{"compound": "Cs2IBr3", "space_group": "Cm, #8", "method": "DFT-PBEsol", "E_form [eV per atom]": -1.4}
{"compound": "LuAP (LuAlO3)", "space_group": "P63/mmc, #194", "method": "DFT-r2SCAN", "E_form [eV per atom]": -3.5}
{"compound": "Na2ZnSiSe4", "space_group": "I-42m, #121", "method": "DFT-r2SCAN", "E_form [eV per atom]": -0.9}
{"compound": "BaAg2Al3", "space_group": "P6/mmm", "method": "DFT-r2SCAN", "E_form [eV per atom]": -0.3}
{"compound": "Sn4P3H", "space_group": "R-3m, #166", "method": "r2SCAN+rVV10", "E_form [eV per atom]": 0.1}
{"compound": "Y3Ni2Cu4", "space_group": "C2/m, #12", "method": "DFT-r2SCAN", "E_form [eV per atom]": -0.3}
{"compound": "Fe6PtPd", "space_group": "Fm-3m, #225", "method": "DFT (LDA)", "remark": "doubtful: it includes the strain energy of another functional's geometry", "E_form [eV per atom]": 0.1}
{"compound": "Pt2AgGa", "space_group": "P4/mmm, #123", "method": "RPA@r2SCAN", "E_form [eV per atom]": -0.4}
{"compound": "La2Pd4Sn3", "space_group": "Cmce, #64", "method": "DFT-r2SCAN", "E_form [eV per atom]": -0.8}
{"compound": "Sr2TaNbN2O4", "space_group": "P4bm", "method": "DFT-r2SCAN", "E_form [eV per atom]": -2.6}
{"compound": "BaSr2CaNi", "space_group": "P4/mmm", "method": "DFT-r2SCAN", "E_form [eV per atom]": 0.1}
{"compound": "Cu3Pa7O19", "space_group": "C2, #5", "method": "r2SCAN+U", "E_form [eV per atom]": -3.4}